Simulation summary

crystal  symmetry  functional  result
SmFeGe2O7  P2_1/c, #14  r2SCAN+U  mh* (∥ b) 13 m₀; valence-band hole effective mass at an angle of 6° to c 19 m₀; hole eff. mass (6° from bc-plane normal) 35 m₀
K2PtTeS  Imm2, #44  r2SCAN+rVV10  a-axis hole mass mh,a 0.51 m₀; c-axis hole effective mass 5.8 m₀; mh* (∥ b) 14 m₀
Ca2RuIrO6  C2/m, #12  r²SCAN  mh* (∥ b) 1.7 m₀; valence-band hole effective mass at an angle of 22° to c 11 m₀
Na2CuMgCl5  Cmc2_1, #36  r²SCAN  a-axis hole mass mh,a 3.3 m₀; c-axis hole effective mass 6.9 m₀